{"formula": "YRu", "sg": "#194", "xc": "DFT (LDA)", "wavenumber of the lowest-lying optical phonon at the Brillouin zone centre (negative if imaginary) [cm^-1]": 92.07}
{"formula": "Y₂LuCrO", "sg": "#123", "case": "P = 15 GPa", "xc": "DFT-PBEsol", "wavenumber of the lowest-lying optical phonon at the Brillouin zone centre (negative if imaginary) [cm^-1]": 104.9}